- CsRb2BiF6 in R3, biaxially strained by -0.5% in the (0001) plane: r2SCAN+SOC energy relative to the unstrained cell 0.185 meV/atom, mean in-plane stress, positive in tension -0.233 GPa
- KGd(CO3)2 in Pmc21: r2SCAN meta-GGA shear modulus 30 GPa, Young's modulus 77 GPa
- CaGa2S4 in Fddd, Ca on the Ga site, 32h site at (0.09, 0.3, 0.25), under the most favorable growth conditions for the defect: r2SCAN with HSE06 band edges (remark: further charges may be stable) formation energy with Fermi level at valence band top (charge 0) 2.31 eV, formation energy with Fermi level at valence band top (charge -1) 3.31 eV
- Sr4GaRuO8 in Cmmm: r2SCAN meta-GGA highest phonon frequency 788 cm-1, mean phonon frequency 295 cm-1, Debye temperature of the mean phonon frequency 566 K, widest phonon gap 0 cm-1, zero point energy 54.9 meV/atom, isochoric specific heat at 298 K 0.443 J/(g K)
- Sr2MgRh3Zn4 in P-4m2: r2SCAN meta-GGA permittivity at 633 nm (ε1) -5.6, permittivity at 633 nm (ε2) 16
- (-121)-oriented LiLa8Ag7O16 surface in P-1: r2SCAN meta-GGA surface energy 0.6 J/m²
- Li2USnCl8 in P-1: r2SCAN+U mean Bader charge (Li) 0.90 e, mean Bader charge (U) 2.44 e, mean Bader charge (Sn) 1.38 e, mean Bader charge (Cl) -0.70 e
- Ag2Cd3P10 in R3m, Si on P's site, site 3a at 0 0 0.53: r2SCAN with HSE06 band edges emission width at 300 K (electron capture at charge 0) 0.23 eV